Within r²SCAN, the (0 0 1) face of ScMnFe [Imma, #74] (Sc termination above 2 Mn) is found to have an electron work function of 3.43 eV.
Within HSE12, the (110) surface of Sc5Ag4Al [P4/mmm] (7.2 Å film) is found to have an electron work function of 3.62 eV.
Within r²SCAN, the (1 0 0) face of Ru2AlSn [Fm-3m, #225] (half a layer of Ru termination above AlSn) is found to have an electron work function of 3.97 eV.
The (2 2 1) face of Ni3Si [Pm-3m, #221] (without spin polarization) was studied in r²SCAN+rVV10, where its electron work function equals 4.79 eV.